## Sb2 Se2 Te1 in R3m
optB86b-vdW results
sliding energy barrier: 3.79 meV/Å^2
energy barrier for interlayer sliding at the more resistant gap if two exist: 3.79 meV/Å^2

## Pd15P2 in R-3
DFT-r2SCAN results
transition temperature T$_{c}$ calculated with μ* set to 0.10: 0.00 K
transition temperature T$_{c}$ calculated with μ* set to 0.16: 0.00 K